Computed values

[r2SCAN+rVV10 shifted to the HSE06 gap] LiTlAl2Br8 (No. 147): ordinary index n_o at 589 nm (E ⊥ c) = 1.91, n_c(589 nm) = 1.90
[r2SCAN] ScGaO3 (No. 15), at 600 K: heat-carrier mean free path (median) = 39 nm, median speed of heat-carrying phonons = 3.7 km/s, median phonon lifetime (heat-carrying modes) = 9.7 ps
[r2SCAN] La2SiO4Te (Pbcm): mean La Bader volume = 19.1 Å3, mean Si Bader volume = 2.8 Å3, mean O Bader volume = 14.0 Å3, mean Te Bader volume = 38.0 Å3
[r2SCAN] a-Co73Fe15B12 (remark: a learned potential made the glass): harmonic specific heat at 500 K = 0.452 J/(g K), harmonic specific heat at 600 K = 0.459 J/(g K)
[HSE06] Tl4HClBr2 (No. 10): computed direct gap E_g,dir = 2.650 eV, hole effective mass (harmonic mean over directions) = 0.495 m_e
[r2SCAN+U] double perovskite Ba2NiWO6, at 600 K: heat-carrier mean free path (median) = 12 nm, median speed of heat-carrying phonons = 2.6 km/s, median phonon lifetime (heat-carrying modes) = 4.7 ps
[r2SCAN+rVV10] Cs2AgHg2Br8 (No. 12): n(Cs 5p) per atom summed over filled states = 6.0, occupied Cs 5p band center relative to the Fermi level = -7.40 eV, n(Ag 4d) per atom summed over filled states = 9.6, occupied Ag 4d band center relative to the Fermi level = -3.77 eV, n(Hg 5d) per atom summed over filled states = 9.9, occupied Hg 5d band center relative to the Fermi level = -6.74 eV
[r2SCAN+rVV10] CuZn2SbSe4 (No. 121): m_h (∥ ab) = 0.65 m_e, hole mass parallel to the c-axis = 0.93 m_e
[r2SCAN+rVV10] K8PbTe6 (I-42m): imaginary part of the interband dielectric function at 0.5 eV = 0.07, imaginary part of the interband dielectric function at 0.75 eV = 0.88, imaginary part of the interband dielectric function at 1 eV = 0.67, imaginary part of the interband dielectric function at 1.25 eV = 0.31, imaginary part of the interband dielectric function at 1.5 eV = 0.30, imaginary part of the interband dielectric function at 2 eV = 0.19
[HSE06] wurtz-stannite Ag2CdGeS4, V_Cd (remark: further charges may be stable): (2+/0) thermodynamic transition level above the valence band edge = 0.09 eV, (2+/0) thermodynamic transition level below the conduction band edge = 1.66 eV, (0/2-) thermodynamic transition level above the valence band edge = 0.71 eV, (0/2-) thermodynamic transition level below the conduction band edge = 1.04 eV
[r2SCAN+rVV10 with HSE06 band edges] Rb5LiO2Te (P4/mmm), Te on O's site: 0–0 transition energy for electron capture starting from charge state +1 = 1.35 eV, Franck-Condon shift d_FC for capture of an electron by a center of charge +1 = 0.65 eV, average vibrational quantum for electron capture by a centre of charge +1 = 25 meV, emission FWHM at room temperature for electron capture in charge state +1 = 0.45 eV
[r2SCAN+rVV10 with HSE06 band edges] La3CuGeSe7 (P63), N on Se's site, site 6c at 0.1 0.58 0.26, in the growth that favours it most: formation energy (charge +1, Fermi level at VBM) = 2.76 eV, formation energy (charge 0, Fermi level at VBM) = 2.95 eV, formation energy (charge -1, Fermi level at VBM) = 3.37 eV
[r2SCAN] BiRu2O7 (No. 24): formation energy from the elements = -0.98 eV atom⁻¹
[HSE06] melt-quenched amorphous La18.18Si18.18O63.64, Ta_La (remark: this method failed its lab check; a learned potential made the glass): CTL standard deviation across sites, (+2/+1), relative to E_VBM = 0.48 eV, CTL standard deviation across sites, (+1/0), relative to E_VBM = 0.56 eV, CTL standard deviation across sites, (0/-1), relative to E_VBM = 0.22 eV, CTL standard deviation across sites, (+2/0), relative to E_VBM = 0.45 eV, CTL standard deviation across sites, (+1/-1), relative to E_VBM = 0.25 eV
[DD-r2SCANH with spin-orbit coupling] LiNbO2 (R3m): computed energy gap = 2.49 eV
[r2SCAN] TiV (No. 129), Nb_Ti, 1 in 16 (remark: doubtful: the result may have an error that comes from the set-up or the analysis): mean dopant–neighbour distance over the 13 closest atoms = 2.910 Å